Simulation summary

At the r²SCAN level, KNi2S2 (space group I4/mmm) shows an elastic constant (C11) of 107 GPa, an elastic constant (C12) of 30.5 GPa, an elastic constant (C13) of 25.9 GPa, an elastic constant (C33) of 70.4 GPa, an elastic constant (C44) of 22.8 GPa and an elastic constant (C66) of 41.3 GPa.

At the r²SCAN level, HfPt5Ge (space group P4/mmm) shows a colour CIELAB (L*) of 81, a colour CIELAB (a*) of 2, a colour CIELAB (b*) of -4 and a colour CIELAB (C*) of 4.